r2SCAN meta-GGA gives HfPdAu4 (C2/m) a D(EF) with spin-orbit interaction of 0.31 per eV per atom.